DFT results

We ran DFT (LDA) on ScN (P-6m2) and found that its unit-cell volume (Z = 1) is 22.16 Å³.

When Ag2S3 (Fdd2) is calculated with DFT-HSE06, the unit-cell volume is 1026 Å³ and the number of formula units Z is 8.

When Ag₂WS₄ (No. 121) is calculated with HSEsol, the unit-cell volume is 347.8 Å³ and the number of formula units Z is 2.

When Au₃TiTe₄ (No. 10) is calculated with r2SCAN+rVV10, the unit-cell volume is 209.9 Å³, the number of atoms in the cell is 8 and the volume per atom is 26.24 Å³.

When YRuSi (No. 129) is calculated with DFT-r2SCAN, the unit-cell volume (6 atoms) is 115.0 Å³.

When AgZn5 (Cmmm) is calculated with DFT-PBEsol, the unit-cell volume is 172.4 Å³ and the number of atoms in the cell is 12.

When PtSn₂S₆ (No. 162) is calculated with HSE06+D3, the unit-cell volume is 186.5 Å³, the number of atoms in the cell is 9 and the volume per atom is 20.72 Å³.

When SrEuCo₄As₄ (No. 65) is calculated with DFT-r2SCAN, the unit-cell volume is 351.6 Å³ and the number of atoms in the cell is 20.

When ordered CdS₀.₅Se₀.₅ (No. 166) is calculated with DFT-PBE, the unit-cell volume (hexagonal axes) is 263.9 Å³ and the number of atoms in the cell is 12.

We ran MACE-MPA-0 (machine-learned potential) on Zr₂Pt₃Al (No. 166) and found that its unit-cell volume (hexagonal axes, 18 atoms) is 309.6 Å³.

We ran PET-OMat-S (machine-learned potential) on ordered Sc₀.₅In₀.₅N (No. 59) and found that its unit-cell volume (8 atoms) is 98.23 Å³.

When CuZr (Pm-3m) is calculated with EAM (force field), the unit-cell volume (2 atoms) is 33.46 Å³ and the volume per atom is 16.73 Å³.

We ran vdW-DF2 on V₇Co (No. 139) and found that its unit-cell volume (Z = 2) is 216.7 Å³.

When CaCuRuGe₂ (No. 119) is calculated with HISS, the unit-cell volume (Z = 2) is 174.1 Å³ and the volume per atom is 17.41 Å³.

We ran optB88-vdW on CdHgMn₂S₄ (No. 156) (remark: not the ground state) and found that its unit-cell volume is 193.8 Å³ and its number of formula units Z is 1.

We ran DFT-r2SCAN on BaCaLu2F10 (I4/mmm) and found that its unit-cell volume is 749.8 Å³, its number of formula units Z is 4 and its volume per atom is 13.39 Å³.

When CsRhNp₂S₄ (No. 63) is calculated with DFT-r2SCAN, the unit-cell volume is 801.0 Å³ and the number of atoms in the cell is 32.

We ran DFT-HSE06 on SrNiMnZn (No. 160) and found that its unit-cell volume (hexagonal axes, 12 atoms) is 272.7 Å³ and its volume per atom is 22.72 Å³.

We ran r2SCANh on HgIn16Ge7S32 (C2/m) and found that its unit-cell volume is 2544 Å³ and its number of formula units Z is 2.

When MnF₃ (No. 15) is calculated with r2SCAN+U, the unit-cell volume (Z = 4) is 202.4 Å³.

We ran DFT-r2SCAN on SrSnO₃ (No. 63) and found that its unit-cell volume (20 atoms) is 264.7 Å³.

We ran PET-OMat-S (machine-learned potential) on ZrSiC₂ (No. 156) and found that its unit-cell volume is 161.6 Å³, its number of atoms in the cell is 12 and its volume per atom is 13.47 Å³.

When AlSb (F-43m) is calculated with LAK, the unit-cell volume is 246.1 Å³, the number of atoms in the cell is 8 and the volume per atom is 30.76 Å³.

When GeSiCSn (No. 156) is calculated with DFT-r2SCAN, the unit-cell volume is 73.88 Å³ and the number of atoms in the cell is 4.